We ran r2SCAN+rVV10 on Bi₂Sn₂Ba₃ (C2/m) and found that its energy above the hull (EAH) is 117 meV per atom, its cohesive energy (E_coh) is 3.50 eV/atom, its D(EF) is 0.28 per eV per atom, its bare linear specific-heat coefficient γb is 4.69 mJ/(mol K²), its theoretical density is 6.45 g/cc and its ΔHf (incl. SOC) is -0.830 eV/atom.
We ran r²SCAN on CuAg2Au (P4/nmm) and found that its energy above the hull (EAH) is 29 meV per atom, its cohesive energy (E_coh) is 3.29 eV/atom, its D(EF) is 0.27 per eV per atom, its bare linear specific-heat coefficient γb is 2.56 mJ/(mol K²), its theoretical density is 12.45 g/cc and its ΔHf (incl. SOC) is -0.028 eV/atom.
When Ir6ZnGa5 (Immm) is calculated with r²SCAN, the energy above the hull (EAH) is 0.0 meV per atom, the cohesive energy (E_coh) is 5.32 eV/atom, the D(EF) is 0.15 per eV per atom, the bare linear specific-heat coefficient γb is 4.2 mJ/(mol K²), the theoretical density is 15.78 g/cc and the ΔHf (incl. SOC) is -0.423 eV/atom.
We ran r²SCAN on ZnAuNi (Cm) and found that its energy above the hull (EAH) is 50 meV per atom, its cohesive energy (E_coh) is 3.31 eV/atom, its D(EF) is 0.30 per eV per atom, its bare linear specific-heat coefficient γb is 2.13 mJ/(mol K²), its theoretical density is 12.9 g/cc and its ΔHf (incl. SOC) is -0.143 eV/atom.